DFT results

Crystal & Symmetry & System & Functional & Remark & Result \\
\hline
MgBi$_3$O$_7$ & Pnma & - & r2SCAN meta-GGA & - & net magnetic moment 0.0 μB per atom \\
Al$_2$Ca$_4$Ge$_2$AsP & Pm & - & r2SCAN meta-GGA & - & volume 24 Å³ per atom \\
Al$_8$Fe$_4$Lu & I4/mmm & - & DFT (PBEsol) & - & plasma energy (carriers by spin, majority) 2.6 eV; states at Fermi level (carriers by spin, majority) 0.19 per eV per atom; electron phonon coupling lambda (carriers by spin, majority) 0.21; transport electron phonon coupling (carriers by spin, majority) 0.21; plasma energy (carriers by spin, minority) 2.1 eV; states at Fermi level (carriers by spin, minority) 0.39 per eV per atom \\
IrMoTa$_6$ & I4/mmm & - & r2SCAN meta-GGA & - & permittivity at 633 nm (ε1) -0.91; permittivity at 633 nm (ε2) 23 \\
SnSc$_4$O$_2$Se & P-6m2 & - & DFT-LDA & - & volume 15 Å³ per atom \\
ZnLiKTe$_2$(100) surface & C2/m & 12.0 Å film & HSE06 hybrid DFT & - & surface ionization energy 4.6 eV \\
CsBiTe2 & R-3m & - & HSE06 hybrid DFT & - & calculated band gap 1.5 eV \\
A-site-ordered perovskite Mn$_4$Cu$_3$HoO$_{12}$ & - & - & r2SCAN+U & - & highest NQR line (O) 1.31 MHz \\
LaMgZn10 & Pmmm & - & r2SCAN meta-GGA & - & interband ε2 (0.5 eV) 61; interband ε2 (0.75 eV) 48; interband ε2 (1 eV) 49; interband ε2 (1.25 eV) 41; interband ε2 (1.5 eV) 37; interband ε2 (2 eV) 33 \\
Ho$_4$BaSi$_5$O$_{17}$ & P2$_1$/m & - & r2SCAN meta-GGA & - & elastic constant (C44) 46.6 GPa; elastic constant (C55) 64.7 GPa; elastic constant (C66) 66.9 GPa; elastic constant (C15) 9.9 GPa; elastic constant (C25) 19.3 GPa; elastic constant (C35) -17.9 GPa \\
BeCd3Te3Se & R3m & - & MACE-MPA-0+D3(BJ) (machine-learned potential) & - & bulk modulus 48 GPa \\
Zn$_4$HgS$_5$ & I-4 & +0.8% biaxial strain in the (001) plane & SevenNet-0 (machine-learned potential) & - & energy relative to the unstrained cell 0.608 meV/atom; mean in-plane stress, positive in tension 0.564 GPa \\
ZnRh$_2$Sc & Fm-3m & - & r2SCAN meta-GGA & - & elastic constant (C11) 244 GPa; elastic constant (C12) 131 GPa; elastic constant (C44) 80.8 GPa \\
BeZnSe$_2$ & Pmn2$_1$ & - & r2SCAN meta-GGA & - & vibrational free energy (50 K) 42 meV/atom; vibrational free energy (100 K) 39 meV/atom; vibrational free energy (200 K) 24 meV/atom; vibrational free energy (298 K) -2 meV/atom; vibrational free energy (600 K) -120 meV/atom; vibrational free energy (1000 K) -335 meV/atom \\
IrBi3O7 & Cmcm & N substituting for O (site 2 of 4), 1 in 28 & BEEF-vdW & - & density of states within about 0.4 eV of the Fermi level 0.327 states/eV per atom \\
NbPtSi/β-Ga$_2$O$_3$ (100) stack & - & - & r2SCAN meta-GGA & - & interface energy 0.43 J/m² \\
CuAgBa$_2$ & R3m & -3% biaxial strain in the (11-20) plane & DFT (PBEsol) & - & lowest optical phonon at the zone centre (negative if imaginary) 47.39 cm⁻¹ \\
Ir$_3$CoSr$_4$O$_{12}$ & P-1 & - & r2SCAN+U & - & shear modulus 63.8 GPa; Young's modulus 170 GPa; Poisson ratio 0.33; density 7.97 g/cm³; hydrostatic bulk modulus 166 GPa \\
PuY$_3$Rb$_3$S$_8$ & R-3m & - & r2SCAN+rVV10 & - & electrons per atom (filled shells, Rb 4p) 6.0; band centre from the valence band top (filled shells, Rb 4p) -10.33 eV; electrons per atom (filled shells, Y 4d) 1.7; electrons per atom (filled shells, Pu 6d) 2.4; electrons per atom (filled shells, Pu 5f) 5.0; band centre from the valence band top (filled shells, Pu 5f) -1.17 eV \\
SnMgSr & Pnma & conduction electrons & HSE06+SOC & - & highest power factor over relaxation time (with a coefficient of at least 100 microvolt per K, 300 K) 11 ×10¹⁰ W/(m K² s) \\
Ta₄Os₂NiPdSn₄ & I4̄ & biaxial ε∥ = +1.5%, (001) plane & HSE06 hybrid DFT & - & strain normal to the (001) plane -1.324 % \\
VPt & P4/mmm & - & HSE12s & - & lowest optical phonon at the zone centre (negative if imaginary) 176.7 cm⁻¹ \\
non-crystalline Zr$_{52.5}$Cu$_{17.9}$Ni$_{14.6}$Al$_{10}$Ti$_5$ (at.%) & - & - & r2SCAN meta-GGA & a learned potential made the glass; this method failed its lab check & total thermal conductivity at 300 K 4.77 W/(m K); electronic thermal conductivity at 300 K 4.21 W/(m K); vibrational thermal conductivity at 300 K 0.56 W/(m K) \\
Ga$_3$CoSc$_4$ & P4/mmm & - & r2SCAN meta-GGA & - & elastic constant (C11) 137 GPa; elastic constant (C12) 59.6 GPa; elastic constant (C13) 73.1 GPa; elastic constant (C33) 109 GPa; elastic constant (C44) 74.9 GPa; elastic constant (C66) 76.8 GPa \\
Ti5Pd & Cmmm & +1% uniaxial strain along [100] & MACE-MPA-0 (machine-learned potential) & - & energy relative to the unstrained cell 0.407 meV/atom; uniaxial stress, positive in tension 0.795 GPa \\
Mo$_4$WNb$_2$ & R3m & - & r2SCAN meta-GGA & - & resistivity from phonons at 300 K (in the basal plane) 5.752 μΩ cm; resistivity from phonons at 300 K (along c) 6.307 μΩ cm; electron-phonon coupling constant λ 0.263; electrons' mean free path at 300 K 16.03 nm \\
Ta$_2$O$_5$–Nb$_2$O$_5$–La$_2$O$_3$ glass (60 mol% Ta$_2$O$_5$, 23 mol% Nb$_2$O$_5$, 17 mol% La$_2$O$_3$) & - & - & r2SCAN+rVV10 & a learned potential made the glass & density 6.58 g/cm³ \\
Zr$_2$HfN & Immm & - & DFT (PBEsol) & - & density of states within about 0.2 eV of the Fermi level 0.569 states/eV per atom; mean Fermi velocity 3.762 10⁵ m/s; shear modulus (Hill average) 54.65 GPa; Young's modulus (Hill average) 145.8 GPa; Poisson's ratio (Hill average) 0.334; longitudinal speed of sound in a polycrystal 4.978 km/s \\
SnIn$_5$Y$_2$ & Pbam & - & r2SCAN meta-GGA & - & colour CIELAB (L*) 87; colour CIELAB (a*) 1; colour CIELAB (b*) 2; colour CIELAB (C*) 2 \\
WTiSn2Te8 & C2/m & - & HSE06 hybrid DFT & - & density of states within about 0.4 eV of the Fermi level 0.450 states/eV per atom \\
In$_2$Ag$_2$Se$_3$S & C2 & - & r2SCAN+rVV10 & - & formation energy -0.5 eV per atom \\
In$_3$BP$_2$As$_2$ & Amm2 & - & mTASK & - & calculated band gap 0.3 eV \\